| Formula | Space group | System | Functional | Remark | Result |
|---|---|---|---|---|---|
| HfMoCo₄ZnAl | P4/mmm | - | r2SCAN | - | incompressibility 180 GPa |
| V₂CrIr₂CuAl₂ | P-4m2 | - | r2SCAN | - | highest spin moment in any atom-centred sphere 1.61 Bohr magnetons |
| NaSnSbBr₆ | P4₂nm | - | r2SCAN+rVV10 | - | Br 4p orbital occupancy per atom 5.4; VBM-referenced center of mass of the occupied Br 4p partial DOS -2.56 eV |
| MgYAu₂Cd₂ | P-3m1 | +1% biaxial strain in the (0001) plane | PET-MAD-S 1.6 (machine-learned potential) | without LO-TO splitting | ω_max(Γ) 232 cm-1 |
| GePo₃O₈ | Ia-3 | - | HSE06 | - | calculated VBM–CBM gap 4.82 eV |
| Ti₃AuH₃ | Pm-3n | neutral antisite Ti on the Au sublattice, 28-atom cell, from the pure elements | vdW-DF | doubtful: it includes the strain energy of another functional's geometry | energy of formation 1.63 eV |
| Hf₂NiRuSb₂ | I-42d | - | HSE06 | - | calculated minimum direct band gap 1.10 eV; calculated SOC-corrected band gap 0.77 eV; calculated minimum direct band gap with spin-orbit coupling 1.10 eV |
| Sn on Ga2AsP(001) | - | - | r2SCAN | - | interfacial energy 0.403 J m-2 |
| SiSe | Cmc2₁ | - | optB86b-vdW | - | magnetization M 0.00 μB per atom |
| RbBaMoF₆ | P-31c | - | r2SCAN+U | - | valence band effective density of states Nv at 300 K 1.5e+21 cm^-3; VB1–VB2 splitting in the spin channel of the VBM 0.00 eV |
| Fe₂Ni₅Pd₅ | C2/m | - | r2SCAN | - | average Bader volume of Fe 10.3 Å^3; average Bader volume of Ni 11.3 Å^3; average Bader volume of Pd 15.2 Å^3 |
| Zr₂Ru | I4/mmm | - | r2SCAN | - | L* 79; a* coordinate in CIELAB color space -1; CIELAB b* (+ yellow, − blue) -3; C* 3 |
| Ba₅Zn₂In | I4/mcm | - | r2SCAN | - | plasma energy 1.44 eV; Fermi velocity vF (rms) 2.50 ×10⁵ m/s; resistivity–mean free path product (ρλ) 62.8 ×10⁻¹⁶ Ω m²; min. plasma freq. 0.97 eV; maximum plasma frequency 1.62 eV; electrical resistivity times electron mean free path (ρ·λ) for transport along the best axis 51.2 ×10⁻¹⁶ Ω m² |
| LuTaO₄ | I4₁/a | antisite Lu on the Ta sublattice | r2SCAN with HSE06 band edges | further charges may be stable | zero-phonon line (ZPL) for electron capture at q = -1 4.92 eV; average phonon energy for electron capture in charge state -1 51 meV; photoluminescence peak energy for radiative recombination of a conduction-band electron with the defect in charge state -1 3.81 eV |
| Ag₃Sn₀.₅Sb₀.₅ | Pmmn | random substitutional alloy | r2SCAN | - | mixing enthalpy -1.4 meV per atom; interaction parameter Ω -0.023 eV per shared site; ρ 9.62 g/cm3; departure of the cell volume from Vegard's law (positive if larger) 0.0 % |
| a-Al₀.₄₂Y₀.₃₂Hf₀.₂₆O₀.₉N₀.₄₉ | - | - | r2SCAN+rVV10 | a learned potential made the glass | high-frequency dielectric constant 4.39; static dielectric constant ε0 16.3 |
| ordered ScSb₀.₅P₀.₅ | P6₃/mmc | - | r2SCAN | metallic, and in good metals electrons carry most of the heat | electronic contribution to the thermal conductivity at 300 K (Wiedemann–Franz law) 28 W m-1 K-1; Pugh's ratio B/G 1.65; longitudinal sound velocity 5.79 km/s; transverse sound velocity 3.35 km/s; average sound speed v_avg 3.72 km/s; Debye temp. 395 K; κ_min 0.89 W m-1 K-1 |
| Ba₂LaF₇ | Cm | - | r2SCAN | - | principal EFG component Vzz at the La site 4.49 ×10²¹ V/m²; EFG asymmetry parameter η at the La site 0.43; La quadrupolar coupling constant CQ (absolute value) 22.4 MHz; highest NQR transition frequency for La 4.71 MHz |
| Sr₂NiAsN | P4/mmm | - | r2SCAN | - | unscreened Drude plasma energy 4.29 eV; lowest principal unscreened plasma frequency 1.16 eV; lowest plasmon energy 3.24 eV; interband transition threshold 0.46 eV; extent of the optically clear region above the plasmon energy 0.00 eV; solar absorptance of an opaque sample 55 % |
| Ba₂Au₄Ga₃Sb | P-4m2 | - | r2SCAN | - | plasma energy 3.75 eV; Fermi velocity vF (rms) 4.83 ×10⁵ m/s; resistivity–mean free path product (ρλ) 19.5 ×10⁻¹⁶ Ω m²; min. plasma freq. 2.28 eV; maximum plasma frequency 4.30 eV; electrical resistivity times electron mean free path (ρ·λ) for transport along the best axis 14.9 ×10⁻¹⁶ Ω m² |
| Sc₂O | P6₃mc | - | r2SCAN | - | lowest optical-branch frequency at the BZ center (negative for an imaginary mode) 35.84 cm-1 |
| Ag₂Cr₃TaS₈ | Pmna | - | r2SCAN | - | E_hull 0.0 meV per atom; cohesive energy 4.30 eV per atom; ρ 4.98 g/cm3; DFT+SOC formation energy -0.889 eV per atom |
| CoV₂Se₄ | C2/m | - | r2SCAN | - | magnetization M 0.00 μB per atom |
| Ti₂FePtSb₂ | I-42d | - | r2SCAN | signs depend on the cell's orientation | electronic contribution to the electro-optic coefficient r63 0.16 pm/V; electronic contribution to the electro-optic coefficient r41 0.16 pm/V |
| Ho₄Co₃Ga₁₆ | P4/mmm | - | r2SCAN | - | Ho 5d PDOS at EF (states/eV/Ho atom) 0.18; Co 3d PDOS at EF (states/eV/Co atom) 0.31; Ga 4s PDOS at EF (states/eV/Ga atom) 0.019; Ga 4p PDOS at EF (states/eV/Ga atom) 0.11 |
| Cs2Tl2PtO6 | C2/m | - | r2SCAN shifted to the HSE06 gap | - | calculated onset–gap separation (E_onset − E_gap) 0.52 eV; direct-transition absorption onset at α = 10 × 10⁴ cm⁻¹ 3.22 eV; 589 nm absorption coefficient due to k-conserving transitions 0.00 per μm; ideal solar conversion efficiency of a 0.5 micron thick PV cell without phonon-assisted absorption 4.9 % |
| ZnPtF₆ | R-3 | Dy atom occupying a Pt lattice site | r2SCAN with HSE06 band edges | further charges may be stable | zero-phonon line (ZPL) for electron capture at q = 0 2.92 eV; Franck-Condon shift dFC for capture of an electron by a center of charge 0 0.83 eV; average phonon energy for electron capture in charge state 0 62 meV; S (Huang–Rhys, lower bound) for e⁻ capture at q = 0 13.4; classical electron capture barrier for charge state 0 1.30 eV; photoluminescence peak energy for radiative recombination of a conduction-band electron with the defect in charge state 0 2.08 eV |
| Ti₂O(PO₄)₂ | C2/m | at 300 K | r2SCAN | - | κL along a 3.9 W m-1 K-1; lattice thermal conductivity along [010] 7.6 W m-1 K-1; phonon thermal conductivity parallel to c 3.0 W m-1 K-1 |
| CoMn₂Se₄ | C2/m | - | r2SCAN | - | net magnetization 0.79 T; spin polarisation at the Fermi level 100 % |
| Mn(SO₄)₂ | R3 | - | HSE06 | - | max. abs. magnetic moment per Mn atom (within atomic spheres) 2.87 Bohr magnetons |
| Rh3PtAl4 | P4/mmm | neutral Pt vacancy, 32-atom cell | HSE06 | - | density of states within about 0.4 eV of the Fermi energy 0.233 states/eV per atom |
| Mg₂Zn | Ibam | (110) slab | r2SCAN | - | specific surface energy 0.81 J m-2 |